Simulation summary

Formula & Space group & System & experimental value & Method & Remark & Result \\
\hline
Nb1 S2 Se2 Ti1 & C2/m & - & - & PBEsol+DMFT & doubtful: differences from other cells or methods may come from unequal k-meshes, smearings or other settings & Sommerfeld coefficient γ 7.176 mJ/(mol K²) \\
amorphous hafnium scandium oxide (Sc/(Hf+Sc) = 0.49) & - & - & - & r2SCAN+rVV10 & a learned potential made the glass & S_vib(300 K) 2.30 k_B per atom; zero-point energy (ZPE) 68.1 meV/atom \\
NiAs2 (nickel diarsenide) & Pbca & - & density = 7.24 g/cm³ (pararammelsbergite, 298 K, X-ray cell volume) & DFT-r2SCAN & - & distance to the convex hull 0.0 meV/atom; atomisation energy per atom 3.74 eV atom⁻¹; density of states at the Fermi level 0.14 per eV per atom; bare electronic specific heat coefficient γ 1.02 mJ/(mol K²); calculated density 7.20 g/cm³ \\
amorphous aluminum potassium silicon strontium oxide (K/(Al+K+Si+Sr) = 0.25, Si/(Al+K+Si+Sr) = 0.16, Sr/(Al+K+Si+Sr) = 0.13) & - & - & - & r2SCAN+rVV10 & a learned potential made the glass & S_vib(300 K) 2.31 k_B per atom; zero-point energy (ZPE) 79.6 meV/atom \\
amorphous titanium niobium oxide (Ti0.8Nb0.2O2.1) & - & - & - & r2SCAN+rVV10 & a learned potential made the glass & S_vib(300 K) 2.10 k_B per atom; zero-point energy (ZPE) 73.9 meV/atom \\
Ba1 Cu1 Sc1 Te3 & Cmcm & - & - & PET-OMAD-S (machine-learned potential) & - & lowest zone-center optical phonon frequency (negative if imaginary) 41.99 1/cm; mean coefficient of linear thermal expansion at room temperature 17.93 ppm/°C; Grüneisen coefficient at a temperature of 300 K 1.549; CP(T = 300 K) 149.22 J/(mol K); 298.15 K entropy 264.30 J/(mol K) \\
BiSc2RuO8 & Cmmm & - & - & DFT-r2SCAN & - & constant-volume heat capacity at 50 K 26 J/(mol K); constant-volume heat capacity at 100 K 85 J/(mol K); constant-volume heat capacity at 200 K 180 J/(mol K); constant-volume heat capacity at 298 K 229 J/(mol K); constant-volume heat capacity at 600 K 278 J/(mol K); constant-volume heat capacity at 1000 K 292 J/(mol K) \\
Cr1 Ir6 Ru2 & C2/m & ε_biax = +1.6% in the (001) plane & - & PBEsol+DMFT & - & Sommerfeld coefficient γ 22.050 mJ/(mol K²) \\
TaH (tantalum monohydride) & Cccm & - & - & DFT-r2SCAN & - & lowest zone-center optical phonon frequency (negative if imaginary) 118.6 1/cm; mean coefficient of linear thermal expansion at room temperature 5.075 ppm/°C; Grüneisen coefficient at a temperature of 300 K 1.527; CP(T = 300 K) 26.34 J/(mol K); 298.15 K entropy 38.10 J/(mol K) \\
Zr4CS5 & C2/m & - & - & DFT-r2SCAN & - & distance to the convex hull 44 meV/atom; atomisation energy per atom 6.18 eV atom⁻¹; density of states at the Fermi level 0.34 per eV per atom; bare electronic specific heat coefficient γ 7.9 mJ/(mol K²); calculated density 4.58 g/cm³ \\
GeS (germanium monosulfide) & Amm2 & - & GeS (Pnma): cohesive energy = 715 kJ/mol (heats of formation); GeS (amorphous): density = 3.31 g/cm³ (red-brown form, specific gravity) & r2SCAN+rVV10 & - & distance to the convex hull 115 meV/atom; atomisation energy per atom 3.75 eV atom⁻¹; density of states at the Fermi level 0.05 per eV per atom; bare electronic specific heat coefficient γ 0.24 mJ/(mol K²); calculated density 4.07 g/cm³ \\
Ge1 Se2 Sn1 Y4 & I-4m2 & - & - & r2SCAN+rVV10 & - & distance to the convex hull 36 meV/atom; atomisation energy per atom 5.36 eV atom⁻¹; density of states at the Fermi level 0.14 per eV per atom; bare electronic specific heat coefficient γ 2.64 mJ/(mol K²); calculated density 5.66 g/cm³; SOC-corrected formation energy -1.570 eV atom⁻¹ \\
Ca2 Pt3 Sn1 & R-3m & - & - & DFT-r2SCAN & - & distance to the convex hull 39 meV/atom; atomisation energy per atom 5.05 eV atom⁻¹; density of states at the Fermi level 0.46 per eV per atom; bare electronic specific heat coefficient γ 6.54 mJ/(mol K²); calculated density 10.89 g/cm³; SOC-corrected formation energy -0.944 eV atom⁻¹ \\
Bi2 Cr1 Ti8 & Immm & - & - & DFT-r2SCAN & - & distance to the convex hull 91 meV/atom; atomisation energy per atom 4.19 eV atom⁻¹; density of states at the Fermi level 0.66 per eV per atom; bare electronic specific heat coefficient γ 17.2 mJ/(mol K²); calculated density 7.09 g/cm³; SOC-corrected formation energy -0.029 eV atom⁻¹ \\
L10 CoPt & P4/mmm & +2.25% shear strain between [100] and [001] & - & PBEsol+DMFT & - & Sommerfeld coefficient γ 45.22 mJ/(mol K²) \\
Zr3Nb3N4 & R32 & - & - & PBEsol+DMFT & - & Sommerfeld coefficient γ 17.58 mJ/(mol K²) \\
infinite-layer LaNiO2 & - & - & - & PBEsol+DMFT & - & Sommerfeld coefficient γ 24.868 mJ/(mol K²) \\
Se3 V2 & Cm & (010)-oriented surface, film thickness 15.5 Å & - & PBEsol+DMFT & - & Sommerfeld coefficient γ 14.330 mJ/(mol K²) \\
Ba1 O4 Pt2 & I4_1/a & - & - & DFT-r2SCAN & - & distance to the convex hull 37 meV/atom; atomisation energy per atom 4.92 eV atom⁻¹; density of states at the Fermi level 0.48 per eV per atom; bare electronic specific heat coefficient γ 7.98 mJ/(mol K²); calculated density 9.50 g/cm³; SOC-corrected formation energy -1.408 eV atom⁻¹ \\
Cr1 Zn3 Zr4 & P4/mmm & - & - & PBEsol+DMFT & - & Sommerfeld coefficient γ 16.824 mJ/(mol K²) \\
Au1 Ba1 Pd1 Zn1 & R3m & - & - & DFT-r2SCAN & - & distance to the convex hull 70 meV/atom; atomisation energy per atom 3.38 eV atom⁻¹; density of states at the Fermi level 0.30 per eV per atom; bare electronic specific heat coefficient γ 2.84 mJ/(mol K²); calculated density 8.60 g/cm³; SOC-corrected formation energy -0.623 eV atom⁻¹ \\
Ga12 Pd1 Y2 & P4/nbm & - & - & DFT-r2SCAN & - & distance to the convex hull 0.0 meV/atom; atomisation energy per atom 3.52 eV atom⁻¹; density of states at the Fermi level 0.24 per eV per atom; bare electronic specific heat coefficient γ 8.4 mJ/(mol K²); calculated density 6.70 g/cm³ \\
Gd3Co2Ge3 & Cmcm & - & - & DFT-r2SCAN & - & distance to the convex hull 17 meV/atom; atomisation energy per atom 4.82 eV atom⁻¹; density of states at the Fermi level 0.32 per eV per atom; bare electronic specific heat coefficient γ 6.00 mJ/(mol K²); calculated density 8.53 g/cm³ \\
MgSc2Ru & P4/mmm & - & - & PBEsol+DMFT & - & Sommerfeld coefficient γ 4.616 mJ/(mol K²) \\